DFT results

Compound & Symmetry & System & Method & Result \\
\hline
CdPbSn2Te4 (010) & #12 & 6.6 Å thick layer & r2SCAN & surface ionization energy 4.5 eV \\
Mg2Zn3Se2Te3 & R3m & (11-20) surface, 8.5 Å film & HISS+SOC & surface ionization energy 6.1 eV \\
perovskite potassium nickel trifluoride (100) & - & NiF2 termination above KF, from the bulk band edges & HSE06 & surface ionization energy 7.9 eV \\
lead hexafluorozirconate & - & slab model of the (110) surface, around 9 angstroms thick, outermost fluorine swapped out for chlorine & HSE03 & ionization energy 8.5 eV \\
MgO16Ti4V7 (10-14) & #166 & - & r2SCAN+U & surface ionization energy 3.4 eV \\
Ca2O4Ti (010) & #62 & half a layer of Ca termination above O, from the bulk band edges & r2SCAN & surface ionization energy 5.8 eV \\
silver(I) dichromate (010) & #2 & half a layer of O termination above O, from the bulk band edges & HSE06 & surface ionization energy 7.8 eV \\
chalcopyrite silver indium selenide (102) & #122 & AgInSe2 termination above AgInSe2, from the bulk band edges & HSE06 & surface ionization energy 6.0 eV \\